Calculated properties

## SnSiP<sub>2</sub> (Cm)
r2SCAN+rVV10 results
energy of mixing from SiP and SnP in the R3m structure: 29.39 meV/atom